First-principles data

monoclinic Y₂MnSi₂ [C2/m, No. 12] was studied in r2SCAN, where its G equals 70.5 GPa, its E equals 167 GPa, its Poisson's ratio ν equals 0.18, its ρ_calc equals 4.75 g cm⁻³, its bulk modulus −V(∂P/∂V) equals 87.1 GPa and its universal anisotropy index A^U equals 0.17.